| Crystal | Symmetry | Method | Net magnetic moment [μB per formula unit] |
|---|---|---|---|
| orthorhombic Sr3UN4 | Fmm2 | r2SCAN | 0.00 |